Crystal & Symmetry & Method & Result \\
\hline
SiSn & P6̄m2 & GFN1-xTB (tight binding) & cell volume V 109.0 Å³; number of formula units Z 2; volume per atom 27.25 Å³ \\
ZnV2TeO8 & P-4 & r2SCAN meta-GGA & conventional cell volume 403.2 Å³; number of atoms in the cell 24; volume per atom 16.80 Å³ \\